DFT results

* Bi₂ScAlO₆ (P2₁/c, #14): DFT-r2SCAN hole Fröhlich coupling constant 2.86, binding energy of the hole polaron 170 meV, hole effective mass including the polaron correction 2.4 m₀, average energy of the polar longitudinal-optic modes 57 meV